Simulation summary

rhombohedral BiFeO3 (space group No. 161) | GGA-PBEsol | unit cell volume (hexagonal axes, Z = 6) 363.3 Å³
CaNb2In4 (space group No. 139) | PET-OMat-S (machine-learned potential) | cell volume V (14 atoms) 317.3 Å³ | volume per atom 22.67 Å³
RbSeBr3 (space group No. 1) | r2SCAN+rVV10 | unit cell volume (10 atoms) 334.7 Å³
Mo2Se3S (space group No. 187) | r2SCAN+rVV10 | conventional cell volume 263.4 Å³ | number of formula units Z 2
W3N8 (space group No. 65) | GGA-PBE | unit cell volume 270.8 Å³ | number of atoms in the cell 22
InAlSe2 (space group No. 15) | SG4 | unit cell volume 385.8 Å³ | number of formula units Z 4
CdZn2O3 (space group No. 8) | PET-OMAD-S (machine-learned potential) | cell volume 314.4 Å³ | number of atoms in the cell 24 | volume per atom 13.10 Å³
Li3Sr2CuSi2O8 (space group No. 3) | r²SCAN | unit-cell volume (Z = 1) 180.8 Å³ | volume per atom 11.30 Å³
ilmenite-type CaSnO3 | GGA-PBE | unit-cell volume (hexagonal axes, Z = 6) 416.1 Å³
Mn2ZnC (space group No. 194) | GGA-PBEsol | cell volume V (8 atoms) 85.28 Å³
ReTe2 (space group No. 164) | rVV10 | unit-cell volume (3 atoms) 80.12 Å³ | volume per atom 26.71 Å³
ThPb (space group Pm-3m) | r²SCAN | unit cell volume 60.82 Å³ | number of formula units Z 1 | volume per atom 30.41 Å³